compound & symmetry & system & method & median heat-carrier MFP [nm] & median v_g (heat carriers) [km s⁻¹] & median heat-carrier lifetime [ps] \\
\hline
ordered W0.75Mo0.25S2 & P-6m2, no. 187 & at 300 K & r2SCAN+rVV10 & 370 & 3.1 & 73 \\
auricupride (Cu3Au) & - & at 300 K & r2SCAN & 14 & 2.2 & 5.7 \\
WAl12 & Im-3, no. 204 & at 600 K & r2SCAN & 10 & 3.5 & 2.7 \\
BaGaPO & P3m1, no. 156 & at 600 K & r2SCAN & 11 & 2.3 & 4.5 \\
ordered Mg2.5Zn0.5N2 & Pmmn, no. 59 & at 300 K & r2SCAN & 33 & 4.0 & 7.3 \\
CaMn2SnO6 & R3, no. 146 & at 300 K & r2SCAN+U & 48 & 3.5 & 11 \\
CaPdF4 & I4/mcm & at 600 K & r2SCAN & 11 & 2.6 & 3.8 \\
Mo2O5 & Pmmn, no. 59 & at 300 K & r2SCAN+U+rVV10 & 34 & 3.0 & 9.9 \\
CoPt2O6 & P-31m & at 600 K & r2SCAN+U & 23 & 2.4 & 9.6 \\
BeIn2S4 & I-42m & at 300 K & r2SCAN & 210 & 2.6 & 71 \\
HfZrGa & Fmmm, no. 69 & at 600 K & r2SCAN & 14 & 2.2 & 6.0 \\
Bi6MnSe10 & R-3m, no. 166 & at 300 K & r2SCAN+rVV10 & 18 & 1.4 & 11 \\